First-principles data

Within PBEsol+SOC, NiCoS2 [#166] (remark: another spin order may be lower) is found to have a total spin moment of 0.68 μB per formula unit.